First-principles data

Li2Te (P63/mmc, #194)
functional: PBEsol
cell volume: 134.6 Å³
number of atoms in the cell: 6
volume per atom: 22.43 Å³

Fe7Ni (R-3m, #166)
functional: SevenNet-l3i5 (machine-learned potential)
unit-cell volume (hexagonal axes, 24 atoms): 283.7 Å³
volume per atom: 11.82 Å³

KCu3Te2 (C2/m, #12)
functional: r²SCAN+rVV10
cell volume (24 atoms): 546.0 Å³

YPt2CdBi2 (I-42d)
functional: r²SCAN+rVV10
conventional cell volume: 579.4 Å³
number of formula units Z: 4

Ti3AuSb5 (P-1, #2)
functional: r²SCAN+rVV10
volume of the unit cell: 1502 Å³
number of formula units Z: 8
volume per atom: 20.86 Å³

FeRh3Ga2 (P-3m1, #164)
functional: r²SCAN
unit cell volume: 80.64 Å³
number of atoms in the cell: 6

AgIn4Ga (I4/mcm, #140)
functional: r²SCAN
conventional cell volume: 564.0 Å³
number of atoms in the cell: 24
volume per atom: 23.50 Å³

L10 PdAu
functional: WC
unit cell volume: 31.86 Å³
number of atoms in the cell: 2

La3Co2Sn4 (C2/m)
functional: r²SCAN
cell volume (Z = 2): 465.3 Å³

Cs2Hg2Br2I3Cl (Pm, #6)
functional: r²SCAN
cell volume: 454.4 Å³
number of atoms in the cell: 10
volume per atom: 45.44 Å³

TmCo2Ge3 (Pbcm, #57)
functional: PBE
conventional cell volume: 378.7 Å³
number of formula units Z: 4

Ca3Ag3AsP2 (P-6)
functional: MS2
volume of the conventional unit cell: 182.5 Å³
number of formula units Z: 1